With r2SCAN+U, we obtain for V6O11F (P1) a F-site Vzz of -7.79 ×10²¹ V/m² and a F-site field-gradient asymmetry parameter of 0.40.
With r2SCAN+rVV10 with HSE06 band edges, we obtain for I-42d CuInSe2(101) on I-42d CuInS2(101), fit 2 (remark: not checked against measurements) a valence band discontinuity ΔEv (positive if higher in the film) of 0.26 eV and a conduction band discontinuity ΔEc (positive if higher in the film) of -0.19 eV. In experiments on the interface of CuInS2 with CuInSe2, the valence band offset is 0.87 eV (in size, core-level XPS).
With r2SCAN+rVV10, we obtain for Ta2PtSe2S4 (C2/m, No. 12) an incompressibility of 46 GPa.
Calculations on Y2CoNi (P21/m, No. 11) with r2SCAN yield a ΔHf of -0.20 eV/atom.
With r2SCAN, we obtain for Sc6IrP2 (P-62m) a magnetic moment per atom of 0.40 μB/atom.
Calculations on Ca2N2Se (P-1, No. 2) with r2SCAN yield an elastic stiffness constant C44 of 36.2 GPa, an elastic stiffness constant C55 of 31.8 GPa, an elastic stiffness constant C66 of 50.8 GPa, an elastic stiffness constant C14 of 11.3 GPa, an elastic stiffness constant C15 of 0.5 GPa and an elastic stiffness constant C16 of -3.0 GPa.
With PBEsol, we obtain for SrRhCl6 (R-3m) a mean nearest-neighbor separation of 2.385 angstrom.
With r2SCAN, we obtain for Ag2ZnF4 (Pbam, No. 55) an electron effective mass for density of states calculations of 0.48 m_e, an effective conduction band density of states (300 K) of 8.3e+18 cm^-3, an energy difference between the first and second conduction bands of 1.59 eV, an effective hole mass of 4.8 m_e, a mh* (DOS) of 6.5 m_e and a hole effective density of states (Nv) at 300 K of 4.1e+20 cm^-3.
Calculations on Ba8Zr3Sb4O24 (I4/mmm, No. 139) with r2SCAN yield an elastic stiffness constant C11 of 260 GPa, an elastic stiffness constant C12 of 78.4 GPa, an elastic stiffness constant C13 of 79.1 GPa, an elastic stiffness constant C33 of 251 GPa, an elastic stiffness constant C44 of 83.5 GPa and an elastic stiffness constant C66 of 84.8 GPa.
With r2SCAN+rVV10, we obtain for LiMg3BiTe2 (Pmn21, No. 31) a shear modulus of 16 GPa and a modulus of elasticity of 43 GPa.
Calculations on Ca5VN5 (Pbcm) with r2SCAN yield a Froehlich coupling parameter of the electron polaron of 1.58, an e⁻ polaron binding energy of 93 meV, a conduction-band polaron mass of 0.91 m_e, a hole Fröhlich coupling constant of 2.91, a hole-polaron binding energy Eb of 175 meV and a hole effective mass including the polaron correction of 4.4 m_e.
With HSE06, we obtain for La2Au2Ti3O10 (Cmce) a ΔHf of -2.75 eV/atom.
With r2SCAN+SOC, we obtain for NaCr2MoF8 (C2/m, No. 12) a Mo orbital moment for magnetization along the b axis of -0.073 μB.
With r2SCAN, we obtain for Ba4PdZn3 (Pmm2, No. 25) an unscreened free-carrier plasma energy ħω_p of 2.59 eV, a lowest bare plasma energy over all polarisations of 1.49 eV, a position of the lowest plasmon resonance of 6.90 eV, a quasi-static Q_LSPR (−ε1/ε2) at 633 nm of 0.68, a total solar absorptance of an opaque surface of 41 % and a T_vis of a 10 nm film of 47 %.
With HSE06+SOC, we obtain for electrons in Ba3SiO5 (I4/mcm) a thermopower S with 1e+18 carriers/cm³ at 900 K of -760 μV K⁻¹, a thermopower S with 1e+19 carriers/cm³ at 900 K of -561 μV K⁻¹, a thermopower S with 1e+20 carriers/cm³ at 900 K of -363 μV K⁻¹ and a thermopower S with 1e+21 carriers/cm³ at 900 K of -162 μV K⁻¹.
Calculations on interstitial N next to interstitial N in monoclinic HfO2 (P21/c) with PBE0 (remark: the host may rearrange around N_i–N_i(-4); N_i–N_i(-4) may not be converged; N_i–N_i(-6) can rearrange into a lower defect; N_i–N_i(-6) is lower with its parts further apart; the host may rearrange around N_i–N_i(-6); N_i–N_i(-6) may not be converged) yield a (6−/4−) thermodynamic transition level above the valence band edge of 5.39 eV.
With r2SCAN, we obtain for Nb2FeSi2 (Immm) a Nb 4d contribution to N(EF) in states per eV per Nb atom of 0.57, a Fe 3d contribution to N(EF) in states per eV per Fe atom of 1.01 and a Si 3p contribution to N(EF) in states per eV per Si atom of 0.073.
Calculations on TiIrP (Pnma) with HSE06 yield a calculated VBM–CBM gap of 0.00 eV.
With r2SCAN+rVV10, we obtain for Hg2GeSe (Pmn21, No. 31) an unscreened free-carrier plasma energy ħω_p of 3.98 eV, a lowest bare plasma energy over all polarisations of 3.05 eV, a position of the lowest plasmon resonance of 13.14 eV, a total solar absorptance of an opaque surface of 46 %, a T_vis of a 10 nm film of 21 % and an energy width ΔE of the hyperbolic window of 0.00 eV.
Calculations on La2Zn4AlGe3 (P-4m2) with r2SCAN yield a CIELAB lightness L* of 79, an a* value of 0.00, a b* coordinate in CIELAB colour space of -1 and a colour coordinate C* (CIELAB) of 1.
Calculations on Cs3Cu2I (P4/mmm, No. 123) with r2SCAN yield a ΔHf of -0.30 eV/atom.
Calculations on Mg vacancy in alpha-Mg2V2O7 (P21/c) (site 4e at 0.31 0.11 0.18, in the growth that favours it most) with r2SCAN with HSE06 band edges yield a defect formation energy at mid-gap of 2.66 eV.
With r2SCAN, we obtain for CsErO2 (P63/mmc, No. 194) a lattice thermal conductivity along the most conductive direction at 300 K (BTE, r2SCAN) of 9.20 W m⁻¹ K⁻¹.
With r2SCAN, we obtain for MgRhSn2 (Cmcm, No. 63) a Sn-site Vzz of 11.9 ×10²¹ V/m² and a Sn-site field-gradient asymmetry parameter of 0.18.
Calculations on GdY3O6 (C2, No. 5) with r2SCAN yield a first moment of the normalized gadolinium partial phonon density of states of 147 cm⁻¹, a first moment of the normalized yttrium partial phonon density of states of 197 cm⁻¹ and a first moment of the normalized oxygen partial phonon density of states of 397 cm⁻¹.
With r2SCAN, we obtain for Cu and Ni on each other's sites in Ni2Cu8Au (C2/m) (charge: 0) a formation energy of a pair of neighbouring anti-site defects of -0.03 eV.
With PBEsol+U, we obtain for Ca2Nb3O8 (C2/m, No. 12) a high-frequency dielectric constant of 5.31, an ionic permittivity of 13.7, a refractive index of 2.30, an optical birefringence of 0.636, a reflectivity below the band gap of 0.156 and an optical polarizability of 24.3 Å³ per formula unit.
Calculations on HfPtGe (Pnma) with r2SCAN yield an incompressibility of 190 GPa.
Calculations on Na3RuH7 (P42/mnm, No. 136) with r2SCAN yield a high-frequency dielectric constant of 3.20, an ionic permittivity of 5.88, a refractive index of 1.79, an optical birefringence of 0.020, a reflectivity below the band gap of 0.080 and an optical polarizability of 11.9 Å³ per formula unit.
Calculations on ScCo2B2 (I4/mmm) with r2SCAN yield an optical dielectric constant (real part, 633 nm) of 0.59 and an imaginary part of the dielectric function at 633 nm of 21.
Calculations on Hf2Ni4ZnIn (P-3m1, No. 164) with r2SCAN yield a V/N of 14.9 Å³/atom.
With r2SCAN, we obtain for Mg2In3VS8 (R-3m, No. 166) a mean atoms-in-molecules (AIM) basin volume for Mg of 6.7 Å3, a mean atoms-in-molecules (AIM) basin volume for In of 14.8 Å3, a mean atoms-in-molecules (AIM) basin volume for V of 10.2 Å3 and a mean atoms-in-molecules (AIM) basin volume for S of 29.5 Å3.